At the r²SCAN level, Ir6Sc5Zn [Immm] shows a volume of the conventional unit cell of 384.2 Å³ and a number of formula units Z of 2.
According to r²SCAN+U, Mn2CrCl6 [C2/m] has a unit cell volume of 433.1 Å³ and a number of formula units Z of 2.